compound	Sommerfeld coefficient (experimental) [mJ/(mol K²)]
Pb (normal state)	3.1